First-principles data

As4 Hf1 Ni3 Pd1 Ti1 Zr1 in Pm by DFT-HSE06 => calculated band gap with spin-orbit coupling 0.00 eV
a-SbTe (atomic ratio Sb:Te = 12:88) by r²SCAN+rVV10 (remark: a learned potential made the glass) => harmonic heat capacity (100 K) 0.169 J/(g K), harmonic heat capacity (150 K) 0.183 J/(g K), harmonic heat capacity (200 K) 0.189 J/(g K), harmonic heat capacity (250 K) 0.191 J/(g K), harmonic heat capacity (300 K) 0.193 J/(g K), harmonic heat capacity (400 K) 0.194 J/(g K)